Compound, Symmetry, Method, Total spin moment [μB/formula unit]
YSc4N5, P-3m1, r2SCAN, 0.00